TiSe$_2$ [Fd$\bar{3}$m, cubic] by PBEsol → unit cell volume 1014 Å³, number of atoms in the cell 48
VW$_3$Ir$_4$ [Imm2, orthorhombic] by HSE06 → unit cell volume (Z = 2) 233.6 Å³
InAgOTe [P3m1, trigonal] by PBEsol → unit cell volume 88.46 Å³, number of formula units Z 1
LaAgOS [I$\bar{4}$m2, tetragonal] by SevenNet-l3i5 (machine-learned potential) → unit cell volume (16 atoms) 327.8 Å³
Au$_4$Pb$_2$AsP$_2$Sb [Cm, monoclinic] by PET-MAD-S 1.6 (machine-learned potential) → unit cell volume 490.0 Å³, number of formula units Z 2
Hf4C3N [Pm-3m] by r²SCAN → unit cell volume 98.08 Å³, number of formula units Z 1
Sc$_8$InS$_4$ [I4/m, tetragonal] by r²SCAN → unit cell volume 537.7 Å³, number of atoms in the cell 26
CeOs$_2$B$_2$ [Fddd, orthorhombic] by PBE → unit cell volume (Z = 8) 599.6 Å³